formula & space group & method & remark & result \\
\hline
Pd$_{2}$Ta & Immm, No. 71 & r2SCAN & - & total DOS at the Fermi energy calculated with SOC 0.57 per eV per atom \\
NaMnVO4 & Cmcm & r²SCAN+U & - & electron mass parallel to the b-axis 7.3 m0; m$_{e}$* along a 8.9 m0; electron effective mass along c 10 m0 \\
Zr$_{3}$C$_{2}$As & P6$_{3}$/mmc, No. 194 & r2SCAN & - & zz component of the C electric-field-gradient tensor in its principal axis system 0.30 ×10²¹ V/m²; (V$_{xx}$ − V$_{yy}$)/V$_{zz}$ at the C site 0.00; zz component of the As electric-field-gradient tensor in its principal axis system -4.63 ×10²¹ V/m²; (V$_{xx}$ − V$_{yy}$)/V$_{zz}$ at the As site 0.00; magnitude of C$_{Q}$(As) 34.8 MHz; highest As NQR frequency 17.4 MHz \\
Hf$_{2}$MnS$_{4}$ & C2/m, No. 12 & r2SCAN & - & closest Mn–S contact distance 2.51 Å; closest Hf–S contact distance 2.54 Å \\
Cs2CaMgSb2 & P-4m2 & r²SCAN+rVV10 & - & zz component of the Cs electric-field-gradient tensor in its principal axis system -1.22 ×10²¹ V/m²; (V$_{xx}$ − V$_{yy}$)/V$_{zz}$ at the Cs site 0.53; magnitude of C$_{Q}$(Cs) 0.101 MHz; highest Cs NQR frequency 0.021 MHz; zz component of the Ca electric-field-gradient tensor in its principal axis system 0.96 ×10²¹ V/m²; (V$_{xx}$ − V$_{yy}$)/V$_{zz}$ at the Ca site 0.00 \\
UCe$_{2}$Rb$_{2}$S$_{6}$ & C2/m, No. 12 & r²SCAN+rVV10 shifted to the HSE06 gap & - & calculated absorption threshold measured from the band-gap energy 0.03 eV; optical absorption coefficient for vertical transitions at a wavelength of 589 nm 0.00 per μm; ideal PCE at 0.5 μm absorber thickness (direct transitions only) 4.0 % \\
GaCr$_{2}$V & Ama2, No. 40 & r2SCAN & - & plasma energy ħω_p 2.36 eV; rms band velocity at the Fermi level 2.35 ×10⁵ m/s; λ × ρ$_{0}$ 23.7 ×10⁻¹⁶ Ω m²; ω$_{p}$,min 2.22 eV; max. plasma freq. 2.60 eV; ρλ product along the best axis 19.6 ×10⁻¹⁶ Ω m² \\
Au$_{14}$CrMg & P4/mmm, No. 123 & r2SCAN & - & d$_{NN}$(Au–Au) 2.88 Å; closest Cr–Au contact distance 2.88 Å; closest Mg–Au contact distance 2.88 Å \\
F-43m SiGe(110) on R-3m Ba3As2O8(01-12) & - & r²SCAN+rVV10 & - & ideal work of separation 1.43 J/m^2; smallest cross-interface atomic separation 1.59 Å; interface dipole 1.14 eV \\
GaInZnSeS$_{3}$ & P1, No. 1 & r2SCAN & - & formation energy from the elements -0.83 eV per atom \\
BaSi/Si(111), with La segregated at the interface & - & r2SCAN & - & interfacial energy γ 0.02 J/m^2 \\
amorphous hafnium aluminum lanthanum yttrium oxynitride (Hf$_{0.33}$Al$_{0.24}$La$_{0.23}$Y$_{0.2}$O$_{0.921}$N$_{0.496}$) & - & r²SCAN with HSE06's shift & a learned potential made the glass & calculated E$_{g}$ (Tauc) 3.544 eV; refractive index at a wavelength of 633 nm 2.196 \\